Within r²SCAN+rVV10, C₁₄H₁₀Br₂Cu₂N₄ [C2/c] is found to have an electron effective mass for density of states calculations of 8.9 m0, a conduction band effective density of states Nc at 300 K of 6.7e+20 cm^-3, an E_CB2 − E_CB1 of 0.00 eV, a hole effective mass of 26 m0, a hole DOS effective mass of 15 m0 and an effective density of states in the valence band at 300 K of 1.4e+21 cm^-3. Within r²SCAN+rVV10, C₁₇H₁₃NO₄Ti [P2₁] is found to have an electron effective mass for density of states calculations of 6.5 m0, a conduction band effective density of states Nc at 300 K of 4.1e+20 cm^-3, an E_CB2 − E_CB1 of 0.00 eV, a hole effective mass of 10 m0, a hole DOS effective mass of 14 m0 and an effective density of states in the valence band at 300 K of 1.3e+21 cm^-3. β-CaB₄O₇ was studied in r²SCAN, where its electron effective mass for density of states calculations equals 2.2 m0, its conduction band effective density of states Nc at 300 K equals 8.4e+19 cm^-3, its E_CB2 − E_CB1 equals 0.23 eV, its hole effective mass equals 4.2 m0, its hole DOS effective mass equals 7.5 m0 and its effective density of states in the valence band at 300 K equals 5.2e+20 cm^-3. FeAl4O7 [Cmcm] was studied in r²SCAN+U, where its electron effective mass for density of states calculations equals 0.45 m0, its conduction band effective density of states Nc at 300 K equals 7.6e+18 cm^-3, its ΔE to next CB (same spin) equals 0.68 eV, its hole DOS effective mass equals 29 m0, its effective density of states in the valence band at 300 K equals 4e+21 cm^-3 and its energy separation to the next valence band of the same spin equals 0.01 eV.